Computed values

With the RPA on a reaction (on r²SCAN's orbitals), we obtain for cubic Sr2RuH6 (Fm-3m, cubic) an energy to give off H2 by the RPA of 1.88 eV per molecule.